Calculated properties

According to r2SCAN, Cu2GeS2Te (Imm2) has an E_form of -0.31 eV per atom.
At the PBEsol+DMFT at 600 K with a fixed double counting level, RbV5Se8 (C2/m) shows a share of the density of states projected onto magnetic ions at the poorer gap edge in dynamical mean-field theory (0 if there is no gap or a wide band sets it) of 0.00 %.